First-principles data

At the DFT-HSE06 level, a (0001) slab of hexagonal Ba<sub>2</sub>InAlO<sub>5</sub> (space group P6<sub>3</sub>/mmc, #194) (BaO termination above Al, from the bulk band edges) shows a surface ionization potential of 5.40 eV. According to Boltzmann equation in r²SCAN+rVV10, tetradymite (Bi<sub>2</sub>Te<sub>2</sub>S) has an off-diagonal share of the lattice thermal conductivity at 300 K from r2SCAN Boltzmann transport of 5.29 %, a max/min LTC anisotropy at 300 K (DFT-r2SCAN + BTE) of 3.54, a lattice thermal conductivity along the least conductive direction at 300 K (dispersion-corrected r2SCAN) of 0.765 W/mK, a mode-averaged phonon linewidth normalized by frequency at 300 K in r2SCAN with van der Waals corrections of 2.9 % and an average lattice thermal conductivity at 300 K from the Boltzmann transport equation with r2SCAN of 2.06 W/mK. According to DFT-r2SCAN, monoclinic Ta<sub>4</sub>CoIr<sub>3</sub>Ge<sub>4</sub> (space group Pm, #6) has an E<sub>form</sub> of -0.47 eV atom⁻¹. At the r²SCAN+SOC level, a (100) slab of monoclinic ZrTaW<sub>2</sub>C<sub>4</sub> (space group P2<sub>1</sub>/m, #11) (film 11.9 angstroms in thickness) shows a work function φ of 4.82 eV. At the r²SCAN+rVV10 level, orthorhombic BaLaAgSeS<sub>2</sub> (space group Cmcm, #63) (remark: without LO-TO splitting) shows a highest optical phonon frequency at Γ of 253 1/cm. At the DFT-r2SCAN level, tr3-calcium disilicide shows a plasma energy ħω_p of 2.08 eV, a root-mean-square Fermi velocity of 3.91 ×10⁵ m/s, a product of resistivity and mean free path of 53.0 ×10⁻¹⁶ Ω m², a lowest plasma frequency ω<sub>p</sub> of 1.82 eV, a largest principal value of ω<sub>p</sub> of 2.53 eV and a ρλ along the most favorable axis of 49.0 ×10⁻¹⁶ Ω m². According to DFT-HSE06, the B–H complex (B<sub>Si</sub>–H<sub>i</sub>) in Si (silicon) (remark: shallow levels aren't counted) has an equilibrium charge state over the whole gap of 0 e. According to DFT-r2SCAN, monoclinic VNi<sub>2</sub>Pd<sub>6</sub> (space group C2/m, #12) has a d ln μ/d ln V of the magnetic moment μ of 3.16 and a K of 176 GPa. At the r²SCAN+rVV10 level, neodymium phosphate (010) [P2<sub>1</sub>/c] with a zirconium nitride (100) [Fm-3m] overlayer (remark: this method failed a lab check: work of separation) shows a separation work of 0.82 J/m². At the DFT-r2SCAN level, tetragonal Co<sub>3</sub>Ni<sub>4</sub> (space group I4/mmm, #139) shows a volume magnetization μ<sub>0M</sub> of 1.30 T and a spin polarization at the Fermi level of -68 %. According to GFN1-xTB (tight binding), tetragonal ordered AlP<sub>0.75</sub>Sb<sub>0.25</sub> (space group I-42m, #121) has a cell volume per atom of 22.0 Å^3/atom. At the r²SCAN+rVV10 level, monoclinic TiSbS<sub>4</sub> (space group C2/m, #12) shows an elastic constant C<sub>46</sub> of -20.2 GPa.